Computed values

crystal & symmetry & system & functional & result \\
\hline
tetragonal ordered Cd0.5Zn0.5Se(001) surface & #115 & top layer a half layer of Zn, then Se & r2SCAN+rVV10 & outward displacement of the outermost Zn atoms relative to the slab centre -1.20 Å \\
monoclinic BiInS(100) surface & #12 & top layer S, then Bi & r2SCAN+rVV10 & outward displacement of the outermost S atoms relative to the slab centre 0.00 Å \\
monoclinic BaCaAg(010) surface & #14 & top layer Ca, then Ba & DFT (r2SCAN) & outward displacement of the outermost Ca atoms relative to the slab centre -0.14 Å \\
tetragonal MgBeSe2(110) surface & #122 & top layer Se, then MgBe & DFT (r2SCAN) & outward displacement of the outermost Se atoms relative to the slab centre 0.08 Å \\
monoclinic Pd2Se(010) surface & #15 & top layer Se, then 2 Pd & DFT (r2SCAN) & outward displacement of the outermost Se atoms relative to the slab centre 0.33 Å \\
RhSi & Pnma & (001) surface, ending in Si over Rh & DFT (r2SCAN) & outward displacement of the outermost Si atoms relative to the slab centre -0.22 Å \\
orthorhombic Sc4GeS2(130) surface & #63 & top layer ScGe, then 2 Sc & DFT (r2SCAN) & outward displacement of the outermost Ge atoms relative to the slab centre 0.06 Å; outward displacement of the outermost Sc atoms relative to the slab centre -0.28 Å \\
rock salt tantalum(III) nitride(331) surface & - & top layer a half layer of Ta, then N & DFT (r2SCAN) & outward displacement of the outermost Ta atoms relative to the slab centre -0.33 Å \\
wurtzite-stannite Cu2HgGeS4 & Pmn21 & (010) surface, ending in 2 S over 2 Cu & DFT (r2SCAN) & outward displacement of the outermost S atoms relative to the slab centre 0.03 Å \\
C14 YOs2(10-10) surface & #194 & top layer Y2Os, then 2 Os & DFT (r2SCAN) & outward displacement of the outermost Y atoms relative to the slab centre 0.14 Å; outward displacement of the outermost Os atoms relative to the slab centre -0.13 Å \\
monoclinic copper(II) diselenite(110) surface & #15 & top layer O, then Se and 2 O & r2SCAN+rVV10 & outward displacement of the outermost O atoms relative to the slab centre 0.02 Å \\
hexagonal Y3CuSiS7(11-20) surface & #173 & top layer Y (out of YS), then Y, S (out of YS) and S & DFT (r2SCAN) & outward displacement of the outermost Y atoms relative to the slab centre -0.62 Å \\
AgSiTeO6 & C2/c & (110) surface, ending in Si over 2 O (out of TeO2), O, O, Te (out of TeO2) and Ag2O4 & DFT (r2SCAN) & outward displacement of the outermost Si atoms relative to the slab centre -0.59 Å \\
tetragonal MgHg2CdTe4(001) surface & #121 & top layer a half layer of Hg, then 2 Te & r2SCAN+rVV10 & outward displacement of the outermost Hg atoms relative to the slab centre -1.45 Å \\
orthorhombic Ti3SnO8(010) surface & #71 & top layer 2 O, then Ti3SnO4 & DFT (r2SCAN) & outward displacement of the outermost O atoms relative to the slab centre 0.05 Å \\
CaF2-type nickel disilicide(100) surface & - & top layer a half layer of Ni, then 2 Si & DFT (r2SCAN) & outward displacement of the outermost Ni atoms relative to the slab centre -0.44 Å \\
FeRh4Ge2 & R-3m & (0001) surface, ending in Rh over Ge & DFT (r2SCAN) & outward displacement of the outermost Rh atoms relative to the slab centre -0.11 Å \\
tetragonal SmMnSi(103) surface & #129 & top layer Si, then Sm, Mn and Si & DFT (r2SCAN) & outward displacement of the outermost Si atoms relative to the slab centre -0.19 Å \\
monoclinic MnGe2F6(010) surface & #14 & top layer Ge, then F, F and F & r2SCAN+U & outward displacement of the outermost Ge atoms relative to the slab centre 0.09 Å \\
trigonal Rb2PtC2(11-20) surface & #164 & top layer Rb2PtC2, then Rb2PtC2 & DFT (r2SCAN) & outward displacement of the outermost Rb atoms relative to the slab centre 0.03 Å; outward displacement of the outermost Pt atoms relative to the slab centre -0.22 Å; outward displacement of the outermost C atoms relative to the slab centre -0.21 Å \\
tetragonal Cu4TiTe4(101) surface & #121 & top layer a half layer of Cu, then Te & DFT (r2SCAN) & outward displacement of the outermost Cu atoms relative to the slab centre -0.38 Å \\
monoclinic TaNb2C3(001) surface & #12 & top layer a half layer of Nb, then 3 C & DFT (r2SCAN) & outward displacement of the outermost Nb atoms relative to the slab centre -0.31 Å \\
orthorhombic CsTmCdTe3(010) surface & #63 & top layer a half layer of Cs, then 2 Te & r2SCAN+rVV10 & outward displacement of the outermost Cs atoms relative to the slab centre -0.34 Å \\
orthorhombic CaMn2O4(100) surface & #57 & top layer Ca, then O and Mn2O3 & r2SCAN+U & outward displacement of the outermost Ca atoms relative to the slab centre -0.17 Å \\